Simulation summary

Compound; Functional; Result
P42/mnm RuO2(100) on F-43m AlSb(110); r²SCAN+rVV10; "shortest interatomic distance across the interface 1.75 Å; interfacial dipole shift 1.31 eV"
Fm-3m Al(110) on Pnma NdGaO3(001); r²SCAN+rVV10; "shortest interatomic distance across the interface 1.76 Å; interfacial dipole shift -0.0198 eV"
BaNiF6(11-20) (R-3m) with a NbN(100) (Fm-3m) overlayer; r²SCAN+rVV10; "shortest interatomic distance across the interface 1.92 Å; interfacial dipole shift -3.90 eV"
HfS3(001) (P21/m) with a SrTiO3(100) (Pm-3m) overlayer; r²SCAN+rVV10; shortest interatomic distance across the interface 3.09 Å
C(110) (Fd-3m) with a ScNiSb(110) (F-43m) overlayer; r²SCAN+rVV10; shortest interatomic distance across the interface 2.10 Å
NbP(001) (I41md) with a Cu3Sn(001) (Pmmn) overlayer; r²SCAN+rVV10; shortest interatomic distance across the interface 2.52 Å
P212121 Ag2SiO3(011) on Fd-3m C(110); r²SCAN+rVV10; shortest interatomic distance across the interface 1.43 Å
CaTiO3(010) (Pnma) with a PtSn2(111) (Fm-3m) overlayer; r²SCAN+rVV10; "shortest interatomic distance across the interface 2.21 Å; interfacial dipole shift 2.43 eV"
BaSe(100) (Fm-3m) with an AuSn4(110) (Ccce) overlayer, fit 2; r²SCAN+rVV10; "shortest interatomic distance across the interface 2.87 Å; interfacial dipole shift 1.49 eV"
BeSiN2(010) (Pna21) with a Pt2Si(101) (I4/mmm) overlayer; r²SCAN+rVV10; "shortest interatomic distance across the interface 1.78 Å; interfacial dipole shift -0.05 eV"
LaYO3(001) (Pnma) with a CoSi(110) (P213) overlayer; r²SCAN+rVV10; "shortest interatomic distance across the interface 1.73 Å; interfacial dipole shift 2.58 eV"
SiO2(001) (P41212) with a ZnAl2Se4(001) (I-4) overlayer, fit 2; r²SCAN+rVV10; shortest interatomic distance across the interface 1.74 Å
Pr2O2Te(101) (I4/mmm) with a Pt2Ge3(100) (Pnma) overlayer; r²SCAN+rVV10; "shortest interatomic distance across the interface 2.16 Å; interfacial dipole shift 2.45 eV"
Ag2BaSnSe4(010) (I222) with a C(0001) (P63/mmc) overlayer; r²SCAN+rVV10; "shortest interatomic distance across the interface 3.43 Å; interfacial dipole shift -0.255 eV"
HgCdO2(11-1) (C2/m) with a RuO2(100) (P42/mnm) overlayer; r²SCAN+rVV10; "shortest interatomic distance across the interface 1.95 Å; interfacial dipole shift 1.00 eV"
BeS(110) (F-43m) with a Pt3Si(110) (C2/m) overlayer; r²SCAN+rVV10; "shortest interatomic distance across the interface 2.32 Å; interfacial dipole shift 0.560 eV"
PbSe(100) (Fm-3m) with a TiW(100) (Fd-3m) [bcc (100)] overlayer; r²SCAN+rVV10; shortest interatomic distance across the interface 2.52 Å
Si(111) (Fd-3m) with an AgGaSe2(110) (I-42d) overlayer; r²SCAN+rVV10; shortest interatomic distance across the interface 2.31 Å
CrN(100) (Fm-3m) with a Pd(110) (Fm-3m) overlayer; r²SCAN+rVV10; "shortest interatomic distance across the interface 2.17 Å; interfacial dipole shift 1.24 eV"
MoTe2(0001) (P63/mmc) with a PdSb2(111) (Pa-3) overlayer; r²SCAN+rVV10; shortest interatomic distance across the interface 2.68 Å
La2SiO5(100) (P21/c) with a SiO2(01-11) (P3221) overlayer, fit 3; r²SCAN+rVV10; shortest interatomic distance across the interface 1.62 Å
GdVO4(100) (I41/amd) with a V5Si3(110) (I4/mcm) overlayer; r²SCAN+rVV10; "shortest interatomic distance across the interface 1.91 Å; interfacial dipole shift -0.38 eV"
R3m NiS(02-21) on Cmc21 BaZnF4(010); r²SCAN+rVV10; "shortest interatomic distance across the interface 2.24 Å; interfacial dipole shift 0.453 eV"
SrN2O6(100) (Pa-3) with a ScSe(100) (Fm-3m) overlayer; r²SCAN+rVV10; "shortest interatomic distance across the interface 1.75 Å; interfacial dipole shift -1.54 eV"
Fm-3m NiSi2(110) on F-43m BN(100), fit 2; r²SCAN+rVV10; "shortest interatomic distance across the interface 1.79 Å; interfacial dipole shift 0.483 eV"
P63/mmc Ti3Al(0001) on R-3c TeO3(0001); r²SCAN+rVV10; "shortest interatomic distance across the interface 1.63 Å; interfacial dipole shift -2.97 eV"
AlGaAs2(100) (P-4m2) [zincblende (110)] with a SiO2(100) (I-42d) overlayer; r²SCAN+rVV10; shortest interatomic distance across the interface 1.73 Å
ZnAl2O4(111) (Fd-3m) with a Ge2ON2(110) (Cmc21) overlayer; r²SCAN+rVV10; shortest interatomic distance across the interface 1.81 Å
IrF3(10-14) (R-3c) with a CuSe2(010) (Pnnm) overlayer; r²SCAN+rVV10; "shortest interatomic distance across the interface 2.22 Å; interfacial dipole shift -2.11 eV"
Ca3VN3(010) (Cmcm) with a TaN(10-10) (P-62m) overlayer; r²SCAN+rVV10; "shortest interatomic distance across the interface 2.21 Å; interfacial dipole shift 2.46 eV"
CdS(110) (F-43m) with a PdCu3(110) (Pm-3m) overlayer; r²SCAN+rVV10; "shortest interatomic distance across the interface 2.25 Å; interfacial dipole shift -0.69 eV"
GeTe(111) (Fm-3m) with a Bi2Ru2O7(111) (Fd-3m) overlayer; r²SCAN+rVV10; "shortest interatomic distance across the interface 1.86 Å; interfacial dipole shift 0.31 eV"